Simulation summary

Crystal & Symmetry & Method & Remark & Result \\
\hline
Zn5Se4Te & I-4m2, tetragonal & Stillinger-Weber (force field) & - & unit cell volume 479.7 Å³; number of formula units Z 2 \\
LaScH4 & R-3m, rhombohedral & PBE & - & unit cell volume (hexagonal axes, 18 atoms) 215.3 Å³ \\
HfTi3Bi2P2 & P3m1, trigonal & PBEsol & - & unit cell volume (8 atoms) 151.0 Å³ \\
Rb2Na3IO6 & C2/m, monoclinic & r2SCAN & - & unit cell volume 361.4 Å³; number of formula units Z 2 \\
Pd2NiIn4 & R-3m, rhombohedral & PBEsol & doubtful: two programs disagree under PBEsol & unit cell volume (hexagonal axes, 21 atoms) 416.5 Å³ \\
HfTiN & Pmn2_1, orthorhombic & MACE-MPA-0 (machine-learned potential) & - & unit cell volume 83.66 Å³; number of atoms in the cell 6 \\
Ir6Fe3Ni5 & Amm2, orthorhombic & PBEsol & - & unit cell volume 342.5 Å³; number of formula units Z 2 \\
K3Ag3As2 & R-3m & PET-OMat-S (machine-learned potential) & - & unit cell volume (hexagonal axes, 24 atoms) 695.7 Å³ \\
Li2ThGeSe3S & Pm, monoclinic & r2SCAN & - & unit cell volume (Z = 1) 185.5 Å³; volume per atom 23.19 Å³ \\
PbSnSe2 & R-3m, rhombohedral & AM05 & - & unit cell volume (hexagonal axes, 12 atoms) 329.6 Å³ \\
InSc2N3 & Immm, orthorhombic & PBEsol & - & unit cell volume (12 atoms) 140.0 Å³; volume per atom 11.67 Å³ \\
Ba2BeGe3 & P6/mmm, hexagonal & r2SCAN+rVV10 & - & unit cell volume 305.0 Å³; number of formula units Z 2; volume per atom 25.42 Å³ \\
Ba2CdAs2 & Cmc2_1, orthorhombic & r2SCAN & - & unit cell volume (Z = 4) 657.6 Å³ \\
4H-Cu & P63/mmc & LAK & - & unit cell volume 48.74 Å³; number of atoms in the cell 4; volume per atom 12.18 Å³ \\
NiCO3 & Pna2_1, orthorhombic & r2SCAN+U & - & unit cell volume 200.0 Å³; number of formula units Z 4 \\
SbCoNi2O6 & R3 & PBE+U & - & unit cell volume (hexagonal axes) 308.7 Å³; number of formula units Z 3 \\
PdAuSn8 & C222, orthorhombic & r2SCAN & - & unit cell volume (Z = 2) 496.3 Å³ \\
SrFeN2 & Cmce, orthorhombic & r2SCAN & - & unit cell volume (32 atoms) 445.4 Å³; volume per atom 13.92 Å³ \\
MgCoSb6 & C2/m, monoclinic & r2SCAN+rVV10 & - & unit cell volume (Z = 20) 4264 Å³ \\
TaVO5 & Pnma, orthorhombic & r2SCAN & - & unit cell volume 460.3 Å³; number of atoms in the cell 28; volume per atom 16.44 Å³ \\
Mg2Sn3O5 & I-4m2, tetragonal & MACE-MPA-0 (machine-learned potential) & - & unit cell volume 359.4 Å³; number of formula units Z 2 \\
Mg5S4Te & I4/m, tetragonal & HSE06 & - & unit cell volume (20 atoms) 384.0 Å³ \\
Cs2CdZn2O4 & C2/m, monoclinic & HSE06 & - & unit cell volume 320.0 Å³; number of atoms in the cell 18 \\
Ge2Sn3 & R3m, rhombohedral & LDA & - & unit cell volume (hexagonal axes, 30 atoms) 853.0 Å³ \\